## SrCaMgSbAs [Cmc2$_{1}$]
r2SCAN+rVV10 results
modulus of rigidity: 30.7 GPa
elastic modulus: 74.6 GPa
Poisson ratio (ν): 0.21
density: 4.07 g cm⁻³
K: 42.9 GPa
universal anisotropy index A^U: 0.13

## Hf$_{2}$Ni$_{4}$ZnAl [P$\bar{3}$m1]
r2SCAN meta-GGA results
modulus of rigidity: 64.0 GPa
elastic modulus: 170 GPa
Poisson ratio (ν): 0.33
density: 10.1 g cm⁻³
K: 168 GPa
universal anisotropy index A^U: 0.09

## Pb3Zr2TiO9 [Cm]
r2SCAN meta-GGA results
modulus of rigidity: 48.8 GPa
elastic modulus: 129 GPa
Poisson ratio (ν): 0.32
density: 7.80 g cm⁻³
K: 119 GPa
universal anisotropy index A^U: 1.4

## SiSeS [Pmmn]
r2SCAN+rVV10 results
modulus of rigidity: 19 GPa
elastic modulus: 49 GPa

## La$_{2}$Au$_{4}$InAl$_{3}$ [P$\bar{4}$m2]
r2SCAN meta-GGA results
modulus of rigidity: 35.5 GPa
elastic modulus: 95.2 GPa
Poisson ratio (ν): 0.34
density: 9.68 g cm⁻³
K: 98.8 GPa
universal anisotropy index A^U: 0.38

## ZnMn$_{2}$GaO$_{6}$ [P1]
r2SCAN+U results
modulus of rigidity: 82.7 GPa
elastic modulus: 218 GPa
Poisson ratio (ν): 0.32
density: 5.75 g cm⁻³
K: 196 GPa
universal anisotropy index A^U: 0.46

## C5H8N10 [P21]
r2SCAN+rVV10 results
modulus of rigidity: 5.3 GPa
elastic modulus: 14.4 GPa
Poisson ratio (ν): 0.35
density: 1.53 g cm⁻³
K: 14.8 GPa
universal anisotropy index A^U: 2.1

## Ti$_{2}$Mn [I4/mmm]
r2SCAN meta-GGA results
modulus of rigidity: 39 GPa

## Mg$_{6}$PtAg [R$\bar{3}$m]
r2SCAN meta-GGA results
modulus of rigidity: 28.2 GPa
elastic modulus: 74.1 GPa
Poisson ratio (ν): 0.31
density: 5.07 g cm⁻³
K: 66.2 GPa
universal anisotropy index A^U: 6.6

## Hg$_{2}$ZnS$_{3}$ [P3m1]
r2SCAN meta-GGA results
modulus of rigidity: 18.5 GPa
elastic modulus: 50.5 GPa
Poisson ratio (ν): 0.37
density: 6.56 g cm⁻³
K: 62.4 GPa
universal anisotropy index A^U: 1.2

## GaZr$_{4}$Se$_{8}$ [R$\bar{3}$m]
r2SCAN+rVV10 results
modulus of rigidity: 27.5 GPa
elastic modulus: 62.4 GPa
Poisson ratio (ν): 0.14
density: 5.31 g cm⁻³
K: 24.0 GPa
universal anisotropy index A^U: 1.7

## RbYSe$_{4}$ [P4/nbm]
r2SCAN+rVV10 results
modulus of rigidity: 24.2 GPa
elastic modulus: 60.5 GPa
Poisson ratio (ν): 0.25
density: 4.89 g cm⁻³
K: 38.8 GPa
universal anisotropy index A^U: 1.4

## Sc$_{2}$RuAg [Fm$\bar{3}$m]
r2SCAN meta-GGA results
modulus of rigidity: 40.8 GPa
elastic modulus: 110 GPa
Poisson ratio (ν): 0.35
density: 6.96 g cm⁻³
K: 122 GPa
universal anisotropy index A^U: 0.08

## GeSiTe$_{3}$ [R$\bar{3}$]
r2SCAN+rVV10 results
modulus of rigidity: 11 GPa
elastic modulus: 27 GPa

## Zr$_{3}$AuAl$_{3}$Ge$_{2}$ [P$\bar{6}$2m]
r2SCAN meta-GGA results
modulus of rigidity: 44.0 GPa
elastic modulus: 119 GPa
Poisson ratio (ν): 0.35
density: 7.20 g cm⁻³
K: 130 GPa
universal anisotropy index A^U: 1.7

## Zr$_{2}$TcOs [Fm$\bar{3}$m]
r2SCAN meta-GGA results
modulus of rigidity: 95 GPa
elastic modulus: 246 GPa

## NaSn(C$_{2}$O$_{4}$)F·H$_{2}$O [P$\bar{1}$]
r2SCAN+rVV10 results
modulus of rigidity: 11.3 GPa
elastic modulus: 29.3 GPa
Poisson ratio (ν): 0.29
density: 3.05 g cm⁻³
K: 18.1 GPa
universal anisotropy index A^U: 5.5

## Ba$_{2}$Sr$_{2}$Bi$_{2}$Se [I4/mmm]
r2SCAN+rVV10 results
modulus of rigidity: 17.6 GPa
elastic modulus: 44.5 GPa
Poisson ratio (ν): 0.26
density: 5.38 g cm⁻³
K: 31.3 GPa
universal anisotropy index A^U: 1.9

## RuSbO4 [I41md]
r2SCAN meta-GGA results
modulus of rigidity: 102 GPa
elastic modulus: 266 GPa

## DyZn5 [P6/mmm]
r2SCAN meta-GGA results
modulus of rigidity: 56.8 GPa
elastic modulus: 142 GPa
Poisson ratio (ν): 0.25
density: 8.23 g cm⁻³
K: 92.8 GPa
universal anisotropy index A^U: 0.18

## La5CuZn4 [P4/mmm]
r2SCAN meta-GGA results
modulus of rigidity: 24.9 GPa
elastic modulus: 64.3 GPa
Poisson ratio (ν): 0.29
density: 6.51 g cm⁻³
K: 50.7 GPa
universal anisotropy index A^U: 0.51

## SrCa3Pd2 [C2/m]
r2SCAN+rVV10 results
modulus of rigidity: 13.7 GPa
elastic modulus: 35.3 GPa
Poisson ratio (ν): 0.29
density: 3.68 g cm⁻³
K: 27.4 GPa
universal anisotropy index A^U: 0.60

## B18H16S2 [P21/c]
r2SCAN meta-GGA results
modulus of rigidity: 2 GPa
elastic modulus: 6 GPa

## Hf2Fe2Si2C [C2/m]
r2SCAN meta-GGA results
modulus of rigidity: 117 GPa
elastic modulus: 285 GPa
Poisson ratio (ν): 0.21
density: 9.62 g cm⁻³
K: 165 GPa
universal anisotropy index A^U: 0.33

## SrCu$_{5}$Zn$_{7}$ [Imm2]
r2SCAN meta-GGA results
modulus of rigidity: 18.5 GPa
elastic modulus: 52.1 GPa
Poisson ratio (ν): 0.41
density: 7.50 g cm⁻³
K: 92.6 GPa
universal anisotropy index A^U: 13

## suzukiite (BaVSi$_{2}$O$_{7}$)
r2SCAN+U results
modulus of rigidity: 55.0 GPa
elastic modulus: 140 GPa
Poisson ratio (ν): 0.27
density: 4.07 g cm⁻³
K: 94.1 GPa
universal anisotropy index A^U: 1.2
lab value: BaVSi2O7 (suzukiite, Ama2): density = 4.03 g/cm³ (from X-ray cell; natural, contains about 3.2% SrO)

## SrPdIn$_{5}$ [P4/mmm]
r2SCAN meta-GGA results
modulus of rigidity: 27.5 GPa
elastic modulus: 70.2 GPa
Poisson ratio (ν): 0.28
density: 7.29 g cm⁻³
K: 52.6 GPa
universal anisotropy index A^U: 0.10

## Sr$_{10}$MnRu$_{4}$O$_{20}$ [I4/mmm]
r2SCAN meta-GGA results
modulus of rigidity: 79 GPa
elastic modulus: 200 GPa

## LaNb$_{2}$Ga$_{4}$ [I4/mmm]
r2SCAN meta-GGA results
modulus of rigidity: 55.5 GPa
elastic modulus: 144 GPa
Poisson ratio (ν): 0.29
density: 7.57 g cm⁻³
K: 116 GPa
universal anisotropy index A^U: 0.88

## Mg$_{6}$PtAg$_{5}$ [Cmmm]
r2SCAN meta-GGA results
modulus of rigidity: 32.5 GPa
elastic modulus: 85.6 GPa
Poisson ratio (ν): 0.32
density: 6.94 g cm⁻³
K: 77.4 GPa
universal anisotropy index A^U: 2.6

## TaNbFe$_{4}$ [F$\bar{4}$3m]
r2SCAN meta-GGA results
modulus of rigidity: 96.0 GPa
elastic modulus: 246 GPa
Poisson ratio (ν): 0.28
density: 10.2 g cm⁻³
K: 189 GPa
universal anisotropy index A^U: 0.15

## copper chromate (CuCrO$_{4}$) [Cmcm]
r2SCAN+U+rVV10 results
modulus of rigidity: 42 GPa
elastic modulus: 108 GPa